First-principles data

Hf3O (R32) by DFT (r2SCAN) -> partial DOS of Hf 5d states at EF per eV and Hf atom 0.36, partial DOS of O 2p states at EF per eV and O atom 0.022
MnAs4 (C2/m) by DFT (r2SCAN) -> partial DOS of Mn 3d states at EF per eV and Mn atom 0.60, partial DOS of As 4s states at EF per eV and As atom 0.043, partial DOS of As 4p states at EF per eV and As atom 0.29
Zr3Bi2Sb (Cmcm) by r2SCAN+rVV10 -> partial DOS of Zr 4d states at EF per eV and Zr atom 0.92, partial DOS of Bi 6s states at EF per eV and Bi atom 0.011, partial DOS of Bi 6p states at EF per eV and Bi atom 0.18, partial DOS of Sb 5s states at EF per eV and Sb atom 0.005, partial DOS of Sb 5p states at EF per eV and Sb atom 0.092
BiCrSe2 (R-3m) by r2SCAN+rVV10 -> partial DOS of Bi 6s states at EF per eV and Bi atom 0.024, partial DOS of Bi 6p states at EF per eV and Bi atom 0.44, partial DOS of Cr 3d states at EF per eV and Cr atom 0.039, partial DOS of Se 4p states at EF per eV and Se atom 0.028
Pd5Ga2Ge (Pbam) by DFT (r2SCAN) -> partial DOS of Pd 4d states at EF per eV and Pd atom 0.28, partial DOS of Ga 4s states at EF per eV and Ga atom 0.059, partial DOS of Ga 4p states at EF per eV and Ga atom 0.42, partial DOS of Ge 4s states at EF per eV and Ge atom 0.086, partial DOS of Ge 4p states at EF per eV and Ge atom 0.31
Ba2Pt6SiSb (C2/m) by DFT (r2SCAN) -> partial DOS of Ba 5d states at EF per eV and Ba atom 0.20, partial DOS of Pt 5d states at EF per eV and Pt atom 0.26, partial DOS of Si 3p states at EF per eV and Si atom 0.32, partial DOS of Sb 5s states at EF per eV and Sb atom 0.043, partial DOS of Sb 5p states at EF per eV and Sb atom 0.47
URu3B2 (P6/mmm) by DFT (r2SCAN) -> partial DOS of U 6d states at EF per eV and U atom 0.27, partial DOS of U 5f states at EF per eV and U atom 1.75, partial DOS of Ru 4d states at EF per eV and Ru atom 0.28, partial DOS of B 2p states at EF per eV and B atom 0.10
ordered Ba0.4Sr0.4Ca0.2 (Immm) by DFT (r2SCAN) -> partial DOS of Ba 5d states at EF per eV and Ba atom 0.49, partial DOS of Sr 4d states at EF per eV and Sr atom 0.36, partial DOS of Ca 3d states at EF per eV and Ca atom 0.25
Nb2PtZn (Pmmm) by DFT (r2SCAN) -> partial DOS of Nb 4d states at EF per eV and Nb atom 0.83, partial DOS of Pt 5d states at EF per eV and Pt atom 0.25, partial DOS of Zn 3d states at EF per eV and Zn atom 0.023
Ir2PdZn8 (Immm) by DFT (r2SCAN) -> partial DOS of Ir 5d states at EF per eV and Ir atom 0.44, partial DOS of Pd 4d states at EF per eV and Pd atom 0.15, partial DOS of Zn 3d states at EF per eV and Zn atom 0.008
MgIn2 (Cmcm) by DFT (r2SCAN) -> partial DOS of In 5s states at EF per eV and In atom 0.14, partial DOS of In 5p states at EF per eV and In atom 0.36
BaIrZn2Ge (P4/mmm) by DFT (r2SCAN) -> partial DOS of Ba 5d states at EF per eV and Ba atom 1.24, partial DOS of Ir 5d states at EF per eV and Ir atom 0.63, partial DOS of Zn 3d states at EF per eV and Zn atom 0.007, partial DOS of Ge 4s states at EF per eV and Ge atom 0.013, partial DOS of Ge 4p states at EF per eV and Ge atom 0.47